DFT results

Calculations on rhombohedral Ag3AuSe2 (R-3c, No. 167) with MACE-MPA-0 (machine-learned potential) yield a volume of the conventional unit cell (hexagonal axes, 36 atoms) of 815.7 Å³.
Calculations on Li8Zr5S14 (C2/m) with DFT-r2SCAN yield a unit cell volume of 1001 Å³ and a number of formula units Z of 2.
With DFT-PBE, we obtain for rhombohedral Zr3Ge3N8 (R3, No. 146) a conventional cell volume (hexagonal axes, Z = 3) of 578.3 Å³.
Calculations on rhombohedral V4Ge3Sn (R3m, No. 160) with DFT-HSE06 yield a unit-cell volume (hexagonal axes) of 429.7 Å³ and a number of formula units Z of 3.
Calculations on monoclinic MoO3·H2O (Cc, No. 9) with r2SCAN+rVV10 yield a conventional cell volume of 300.4 Å³ and a number of atoms in the cell of 28.
With DFT-r2SCAN, we obtain for KBa5BiZn3Ge5O21 (P21) a conventional cell volume of 1194 Å³ and a number of atoms in the cell of 72.
Calculations on monoclinic GaAl5As6 (Cm, No. 8) with DFT-PBEsol yield a volume of the unit cell (Z = 2) of 549.4 Å³.
Calculations on orthorhombic Cu21SiGe2 (Immm, No. 71) with PET-MAD-S 1.6 (machine-learned potential) yield a unit cell volume (Z = 2) of 567.1 Å³ and a volume per atom of 11.82 Å³.
With DFT-r2SCAN, we obtain for Lu2ThO4F2 (P-3m1) a volume of the unit cell (9 atoms) of 119.9 Å³ and a volume per atom of 13.32 Å³.
With r2SCAN+rVV10, we obtain for Gd4Sb3 (I-43d) a cell volume V of 795.5 Å³, a number of formula units Z of 4 and a volume per atom of 28.41 Å³.
Calculations on Li2Mn2GeO5 (Cmc21) with DFT-r2SCAN yield a cell volume V (40 atoms) of 459.2 Å³ and a volume per atom of 11.48 Å³.
Calculations on tetragonal Cu8In (I4/mmm, No. 139) with PET-MAD-S 1.6 (machine-learned potential) yield a cell volume V of 225.9 Å³, a number of formula units Z of 2 and a volume per atom of 12.55 Å³.
With DFT-r2SCAN, we obtain for hexagonal LaCl3 (P63/m) a volume of the unit cell (8 atoms) of 214.8 Å³.
Calculations on tetragonal Ti2Mn2CoIrSi2 (P-4m2, No. 115) with DFT-r2SCAN yield a unit cell volume of 96.80 Å³ and a number of atoms in the cell of 8.
Calculations on B19 TiPd (Pmma, No. 51) with DFT (LDA) yield a unit cell volume of 58.59 Å³, a number of atoms in the cell of 4 and a volume per atom of 14.65 Å³.
Calculations on rhombohedral La6Ce3N10 (R3m, No. 160) with DFT-r2SCAN yield a cell volume (hexagonal axes) of 998.1 Å³ and a number of atoms in the cell of 57.
With PET-MAD-S 1.6 (machine-learned potential), we obtain for trigonal Sr2MgS3 (P-3m1, No. 164) a unit-cell volume (6 atoms) of 144.1 Å³.
With DFT-r2SCAN, we obtain for tetragonal ZrCo4Sn6 (I-42m, No. 121) a volume of the unit cell (Z = 2) of 403.5 Å³ and a volume per atom of 18.34 Å³.
Calculations on monoclinic W5Nb4 (C2/m, No. 12) with MACE-MPA-0 (machine-learned potential) yield a unit cell volume of 304.2 Å³ and a number of atoms in the cell of 18.
With DFT-PBE, we obtain for monoclinic Cd2InGaAl2O8 (Pm, No. 6) a unit cell volume of 169.0 Å³ and a number of formula units Z of 1.
With DFT-PBE, we obtain for L12 TiRh3 a volume of the conventional unit cell of 57.15 Å³ and a number of atoms in the cell of 4.
With DFT-r2SCAN, we obtain for LaAuGe (P-6m2) a volume of the unit cell (3 atoms) of 72.41 Å³ and a volume per atom of 24.14 Å³.
Calculations on SbTeBr (P3m1) with optB86b-vdW yield a volume of the unit cell (3 atoms) of 98.82 Å³.
With PBE+U, we obtain for triclinic iron(II) pyroborate (P-1, No. 2) a unit cell volume (18 atoms) of 189.7 Å³.